First-principles data

compound	space group	functional	band gap by HSE06 with spin-orbit coupling [eV]	topological band gap by HSE06 [eV]
BiO2	P63/mmc	HSE06 with spin-orbit coupling	0.17	0.17